DFT results

Task: estimate the HSE06 result for CsSbO₂ (C2/c, #15).
Answer: theoretical bandgap energy 3.35 eV

Q: What does r2SCAN give for ZnFeCrO4 (P-4m2)?
A: The theoretical bandgap energy is 1.16 eV.

Task: estimate the LDA result for Li₂PtPdZn₄ (R3̄m, #166) ([112̄0] axis strained uniaxially by -1%).
Answer: theoretical bandgap energy 0.00 eV

Task: estimate the HSE06 result for Mg₃ScO₃N (P4/nmm, #129).
Answer: theoretical bandgap energy 1.49 eV

Q: What does HSE06 give for CaBe₄CN₂ (R3̄m, #166)?
A: The theoretical bandgap energy is 1.86 eV.

Q: What does r2SCAN give for NaSH·H2O (Cc)?
A: The theoretical bandgap energy is 4.05 eV.

Task: estimate the HSE06 result for Sb₂Al₂P₃As (P3m1, #156).
Answer: theoretical bandgap energy 0.00 eV

Q: What does HSE06 give for Ba₃GaS₄Br (I4/mcm, #140)?
A: The theoretical bandgap energy is 3.79 eV.

Q: What does TPSS give for TiSnS₄ (P3̄m1, #164) (biaxially strained by +0.8% in the (0001) plane)?
A: The theoretical bandgap energy is 0.30 eV.

Q: What does GW (G0W0@PBEsol) give for lithium nitride (P6/mmm, #191) ([0001] axis strained uniaxially by -1%)?
A: The theoretical bandgap energy is 1.92 eV.
As measured, unstrained Li3N (P6/mmm) has a band gap of 2.2 eV (300 K).

Q: What does HSE06 give for Ca6La2O9 (P-31m)?
A: The theoretical bandgap energy is 5.15 eV.

Task: estimate the HSE06 result for diamond cubic Si (Fd-3m).
Answer: theoretical bandgap energy 1.17 eV
In experiments on it, the band gap is 1.12 eV (adamantine, 300 K).